Calculated properties

Crystal & Symmetry & System & Functional & Remark & Result \\
\hline
C18H16N4O2S & P1 & - & r2SCAN+rVV10 & - & electrons per atom (filled shells, C 2p) 2.7; band centre from the valence band top (filled shells, C 2p) -4.73 eV; electrons per atom (filled shells, H 1s) 0.7; band centre from the valence band top (filled shells, H 1s) -5.66 eV; electrons per atom (filled shells, O 2p) 4.7; band centre from the valence band top (filled shells, O 2p) -2.65 eV \\
CuBr(110) [F-43m]/GaP(110) [F-43m] & - & - & r2SCAN+rVV10 with HSE06 band edges & - & valence offset (film less substrate) -0.172 eV; conduction offset (film less substrate) -0.197 eV \\
BiTeO4 & C2 & T = 600 K & r2SCAN meta-GGA & - & frequency below which heat is carried in 100 nm grains (50%) 52 cm-1; frequency below which heat is carried in 100 nm grains (90%) 526 cm-1 \\
Na3Bi2USe6 & C2/m & - & r2SCAN+rVV10 & - & electrons per atom (filled shells, Bi 6s) 2.0; band centre from the valence band top (filled shells, Bi 6s) -11.51 eV; electrons per atom (filled shells, Bi 6p) 2.2; electrons per atom (filled shells, U 6d) 1.9; electrons per atom (filled shells, U 5f) 3.2; band centre from the valence band top (filled shells, U 5f) -0.19 eV \\
Im-3m Ta(100) on P21/c TaON(11-1) & - & - & r2SCAN+rVV10 with HSE06 band edges & this method failed a lab check: a barrier's change between two metals on one substrate & electron barrier 0.38 eV; hole barrier 2.70 eV \\
LaScNi2Ge2 & P-3m1 & - & r2SCAN meta-GGA & - & elastic constant (C11) 224 GPa; elastic constant (C12) 77.2 GPa; elastic constant (C13) 57.1 GPa; elastic constant (C33) 173 GPa; elastic constant (C44) 55.6 GPa; elastic constant (C14) 14.3 GPa \\
Rb2PuO3 & C2/m & - & r2SCAN+U & - & magnetisation 0.41 T \\
GaAs0.75Sb0.25/AlAs on In0.02Al0.98As(001) & - & - & HSE06 + spin-orbit coupling & - & electron barrier from the first layer into the second 0.0944 eV; hole barrier from the first layer into the second 0.960 eV; calculated first layer's gap 0.925 eV; calculated second layer's gap 1.98 eV \\